DFT results

Y3PtGa3Ge2 in P-62m; DFT-r2SCAN; second-order elastic constant C11: 112 GPa; second-order elastic constant C12: 83.5 GPa; second-order elastic constant C13: 61.1 GPa; second-order elastic constant C33: 187 GPa; second-order elastic constant C44: 71.3 GPa
TiRuNi2 in P4/mmm; DFT-r2SCAN; basal-plane resistivity due to electron-phonon scattering at room temperature: 31.24 μΩ cm; ρc (phonon-limited, 300 K): 19.51 μΩ cm; EPC constant λ: 0.435; electronic mean free path at room temperature: 3.720 nm
HfBi in #63; rev-vdW-DF2; net magnetic moment μ: 0.00 μB/atom
Ti5Rh6Pd in Immm; DFT-r2SCAN; shortest Ti–Rh distance: 2.55 Å; shortest Ti–Pd distance: 2.74 Å
Ni5Ge3 in C2/c, neutral Ni vacancy, site 8f at 0.17 0.41 0.59, Ni-rich; DFT-r2SCAN; formation energy before relaxation: 0.67 eV; net moment change: 0.0 μ_B
Mn2TiSnO6 in R3; r²SCAN+U; Curie temperature: 22 K; mean-field estimate of the ordering temperature: 44 K; paramagnetic Curie temperature θp: -92 K; magnon bandwidth W: 5.6 meV
Yb2RhWO6 in #12; r²SCAN+U; E_above_hull: 251 meV per atom; mass density: 9.71 g/cm^3
Sr4CaAu2O8 in I4/mmm; DFT-HSE06; computed electronic band gap: 2.83 eV
Li4CoFeS4 in #23; DFT-r2SCAN; mass density: 2.77 g/cm^3; cohesive energy Ec: 3.79 eV per atom
Ni5Ga2Ge in #139; DFT-r2SCAN; mean Bader basin volume V_Bader of Ni: 11.2 Å3; mean Bader basin volume V_Bader of Ga: 11.5 Å3; mean Bader basin volume V_Bader of Ge: 13.1 Å3
Ta2V2C3 in C2/m, (31-1) surface, ending in V over Ta2C3; DFT-r2SCAN; work function: 3.93 eV
chalcopyrite AgInTe2, vacant Ag site, Δμ at the growth limit of lowest defect ΔHf; r²SCAN+rVV10 with HSE06 band edges; defect formation energy of the 0 charge state for EF at the valence band edge: 0.54 eV; defect formation energy of the -1 charge state for EF at the valence band edge: 0.57 eV
RbFeF6 in #166; vdW-DF2; lowest zone-centre optic mode frequency (negative when imaginary): 64.68 cm-1
Ba9Zr8TeO27 in Cm; DFT-r2SCAN; heat of formation: -3.40 eV per atom
CoP in Pnma; DFT-r2SCAN; bulk elastic modulus: 200 GPa
NiTa2S6 in #136; DFT-PBEsol; heat of formation: -0.74 eV per atom
HfTiSe2Te2 in P3m1, +2% biaxial strain in the (0001) plane, other dimensions held; PBEsol+DMFT; largest long-lived d-shell local moment in the paramagnetic state: 0.118 μ_B; largest instantaneous d-shell magnetic moment: 1.482 μ_B; quasiparticle mass enhancement factor m*/mb: 1.128
Ag2SbSeS2 in #36; r²SCAN+rVV10; average imaginary part of the interband relative permittivity (800–2500 nm): 4.5
Rb2Al2Sb2O7 in P-3m1; DFT-r2SCAN; EFG tensor eigenvalue Vzz for Rb: 2.18 ×10²¹ V/m²; electric field gradient asymmetry η at the rubidium nucleus: 0.00; Rb quadrupolar coupling constant CQ (absolute value): 7.05 MHz; frequency of the uppermost Rb NQR line: 3.52 MHz; EFG tensor eigenvalue Vzz for Al: -0.74 ×10²¹ V/m²; electric field gradient asymmetry η at the aluminum nucleus: 0.00
BaZrAs2O8 in #12; DFT-r2SCAN; volume per atom: 16.1 A^3/atom
BiCrO3 in C2/c; r²SCAN+U; shortest Cr–O distance: 1.97 Å; shortest Bi–O distance: 2.24 Å
TaB2(10-12)/CaHI(001) stack; r²SCAN+rVV10 (remark: this method failed a lab check: work of separation); W_sep: 0.58 J m⁻²
Hf2Ni5Cu2 in C2/m; DFT-r2SCAN; electronic density of states N(EF) with SO coupling: 0.55 per eV per atom; cohesive energy including spin-orbit coupling: 5.10 eV per atom
LiVO2 in #141, neutral vacant Li site, 32-atom supercell, referenced to the pure elements; DFT-HSE06 (remark: doubtful: it includes the strain energy of another functional's geometry); ΔEf: 3.46 eV